First-principles data

PbBi2S4 in Pnma was studied in r2SCANh (remark: it relaxed far from the starting structure), where its second-order elastic constant C33 equals 77.0 GPa, its second-order elastic constant C44 equals 31.2 GPa and its second-order elastic constant C66 equals 13.7 GPa.
Within GGA-PBEsol, CaYCu2Sn2 in P-3m1 is found to have a second-order elastic constant C33 of 67.96 GPa, a second-order elastic constant C44 of 35.56 GPa, a Poisson's ratio (Voigt–Reuss–Hill average) of 0.235, a longitudinal sound velocity v_l (polycrystalline) of 4.249 km/s, a v_t (polycrystal) of 2.500 km/s and an elastic Debye temperature θ_D of 296.0 K.
BaRu2Sn2 in I4/mmm was studied in GGA-PBEsol, where its second-order elastic constant C33 equals 93.63 GPa, its second-order elastic constant C44 equals 30.43 GPa, its Poisson's ratio (Voigt–Reuss–Hill average) equals 0.298, its longitudinal sound velocity v_l (polycrystalline) equals 3.873 km/s, its v_t (polycrystal) equals 2.076 km/s and its elastic Debye temperature θ_D equals 241.2 K.
Ta4AlC3 in P63/mmc was studied in RPBE, where its second-order elastic constant C33 equals 403 GPa, its second-order elastic constant C44 equals 133 GPa and its second-order elastic constant C66 equals 158 GPa.
Within AM05, Rb2SI4 in I4/mmm is found to have a second-order elastic constant C33 of 12.12 GPa, a second-order elastic constant C44 of 3.51 GPa, a Poisson's ratio (Voigt–Reuss–Hill average) of 0.255, a longitudinal sound velocity v_l (polycrystalline) of 1.792 km/s, a v_t (polycrystal) of 1.028 km/s and an elastic Debye temperature θ_D of 93.60 K.
Within HSE06+D3, HgIn2Te4 in I-42m is found to have a second-order elastic constant C33 of 46.1 GPa, a second-order elastic constant C44 of 22.7 GPa and a second-order elastic constant C66 of 29.7 GPa. When it is measured, the C33 is 44.7 GPa (defect stannite, single crystal, ultrasonic pulse superposition), the C44 is 21.4 GPa (defect stannite, single crystal, 77 K, ultrasonic) and the C66 is 24.1 GPa (defect stannite, single crystal, ultrasonic pulse superposition).
Within r²SCAN, filled skutterudite CeFe4P12 in Im-3 is found to have a second-order elastic constant C33 of 379 GPa.
Within LDA, CsHgInBr6 in P312 is found to have a second-order elastic constant C33 of 15.83 GPa, a second-order elastic constant C44 of 6.94 GPa, a Poisson's ratio (Voigt–Reuss–Hill average) of 0.376, a longitudinal sound velocity v_l (polycrystalline) of 2.219 km/s, a v_t (polycrystal) of 0.989 km/s and an elastic Debye temperature θ_D of 99.56 K.
Within r²SCAN, Pb4FeSb6S14 in P21/c is found to have a second-order elastic constant C33 of 48.4 GPa, a second-order elastic constant C44 of 20.0 GPa and a second-order elastic constant C66 of 10.3 GPa.
ZnAgCl3 in P-31m was studied in GGA-PBEsol, where its second-order elastic constant C33 equals 25.81 GPa, its second-order elastic constant C44 equals 0.75 GPa and its Poisson's ratio (Voigt–Reuss–Hill average) equals 0.400.
Within GGA-PBEsol, TiTaRu4Al2 in P4/mmm is found to have a second-order elastic constant C33 of 394.8 GPa, a second-order elastic constant C44 of 113.9 GPa, a Poisson's ratio (Voigt–Reuss–Hill average) of 0.297, a longitudinal sound velocity v_l (polycrystalline) of 6.228 km/s, a v_t (polycrystal) of 3.346 km/s and an elastic Debye temperature θ_D of 461.3 K.
BaCo2GeP in I4mm was studied in GGA-PBEsol, where its second-order elastic constant C33 equals 108.3 GPa, its second-order elastic constant C44 equals 57.89 GPa, its ħω_p (directional average) equals 3.533 eV, its ab-plane unscreened plasma frequency equals 3.788 eV, its c-axis Drude plasma frequency equals 2.960 eV and its directionally averaged resistivity–mean free path product equals 17.30 10⁻¹⁶ Ω m².
Mg2Sc2Cu3 in R-3m was studied in GGA-PBEsol, where its second-order elastic constant C33 equals 114.9 GPa, its second-order elastic constant C44 equals 30.35 GPa, its Poisson's ratio (Voigt–Reuss–Hill average) equals 0.319, its longitudinal sound velocity v_l (polycrystalline) equals 4.934 km/s, its v_t (polycrystal) equals 2.544 km/s and its elastic Debye temperature θ_D equals 327.3 K.
Ta2TiV2N5 in P3m1 was studied in GGA-PBEsol, where its second-order elastic constant C33 equals 864.1 GPa, its second-order elastic constant C44 equals 215.6 GPa, its Poisson's ratio (Voigt–Reuss–Hill average) equals 0.216, its longitudinal sound velocity v_l (polycrystalline) equals 8.001 km/s, its v_t (polycrystal) equals 4.816 km/s and its elastic Debye temperature θ_D equals 747.4 K.
Within GGA-PBEsol, Nb3Mo3Ni2 in P4mm is found to have a second-order elastic constant C33 of 301.0 GPa, a second-order elastic constant C44 of 90.47 GPa, a Poisson's ratio (Voigt–Reuss–Hill average) of 0.346, a longitudinal sound velocity v_l (polycrystalline) of 5.800 km/s, a v_t (polycrystal) of 2.811 km/s and an elastic Debye temperature θ_D of 381.5 K.
Within SCAN, carobbiite (KF) is found to have a second-order elastic constant C33 of 82.2 GPa, a second-order elastic constant C44 of 11.8 GPa and a second-order elastic constant C66 of 11.8 GPa. In the lab, it shows a C44 of 12.3 GPa (rocksalt, low-temperature limit).
MoZn5 in P-62m was studied in GGA-PBEsol, where its second-order elastic constant C33 equals 232.7 GPa, its second-order elastic constant C44 equals 69.89 GPa, its Poisson's ratio (Voigt–Reuss–Hill average) equals 0.331, its longitudinal sound velocity v_l (polycrystalline) equals 4.734 km/s, its v_t (polycrystal) equals 2.382 km/s and its elastic Debye temperature θ_D equals 329.8 K.
Within GGA-PBEsol, Rh3Ge2 in P-3m1 is found to have a second-order elastic constant C33 of 247.8 GPa, a second-order elastic constant C44 of 82.07 GPa, a ħω_p (directional average) of 5.139 eV, an ab-plane unscreened plasma frequency of 5.227 eV, a c-axis Drude plasma frequency of 4.959 eV and a directionally averaged resistivity–mean free path product of 14.53 10⁻¹⁶ Ω m².
Within HSE, B1 YSb is found to have a second-order elastic constant C33 of 154 GPa, a second-order elastic constant C44 of 28.1 GPa and a second-order elastic constant C66 of 28.1 GPa.
Within r²SCAN, YSc2ZnN in P4/mmm is found to have a second-order elastic constant C33 of 218.8 GPa, a second-order elastic constant C44 of 74.02 GPa, a Poisson's ratio (Voigt–Reuss–Hill average) of 0.209, a longitudinal sound velocity v_l (polycrystalline) of 6.568 km/s, a v_t (polycrystal) of 3.982 km/s and an elastic Debye temperature θ_D of 495.6 K.
COS in R3m was studied in r2SCAN+D3(BJ), where its second-order elastic constant C33 equals 31.12 GPa, its second-order elastic constant C44 equals 2.46 GPa and its Poisson's ratio (Voigt–Reuss–Hill average) equals 0.258.
α-BeH2 was studied in r²SCAN, where its second-order elastic constant C33 equals 92.2 GPa, its second-order elastic constant C44 equals 32.7 GPa and its second-order elastic constant C66 equals 24.4 GPa.
Within GGA-PBEsol, TaWNb2Si4P4 in I4mm is found to have a second-order elastic constant C33 of 422.5 GPa, a second-order elastic constant C44 of 103.7 GPa, a Poisson's ratio (Voigt–Reuss–Hill average) of 0.237, a longitudinal sound velocity v_l (polycrystalline) of 6.923 km/s, a v_t (polycrystal) of 4.064 km/s and an elastic Debye temperature θ_D of 548.6 K.
Within rVV10, Sc2CF2 in R-3m is found to have a second-order elastic constant C33 of 48.69 GPa, a second-order elastic constant C44 of 12.17 GPa and a Poisson's ratio (Voigt–Reuss–Hill average) of 0.245.
B2 CsCl was studied in BEEF-vdW, where its second-order elastic constant C33 equals 30.8 GPa, its second-order elastic constant C44 equals 4.0 GPa and its second-order elastic constant C66 equals 4.0 GPa. Experiment gives CsCl (Pm-3m) a C44 of 8.04 GPa (CsCl type, single crystal, 298 K).